Simulation summary

AgAu₂O₄ (No. 88) by r2SCAN -> formation enthalpy -0.19 eV per atom
Nb₁₂IrIn₃ (No. 47) by r2SCAN -> formation enthalpy -0.17 eV per atom
SbTeSe4 (C2) by optPBE-vdW (remark: doubtful: it includes the strain energy of another functional's geometry) -> formation enthalpy -0.06 eV per atom
AgFeSnSe₄ (No. 74) by PET-OMat-S (machine-learned potential) -> formation enthalpy -0.26 eV per atom